Calculated properties

Q: What does HSE06 hybrid DFT give for Al<sub>2</sub>Si<sub>2</sub>O<sub>7</sub> (space group Fdd2)?
A: The volume of the unit cell (Z = 8) is 910.8 Å³ and the volume per atom is 10.35 Å³.

Q: What does r2SCAN meta-GGA give for HoAu<sub>3</sub> (space group C2/m)?
A: The volume of the unit cell is 467.5 Å³ and the number of atoms in the cell is 24.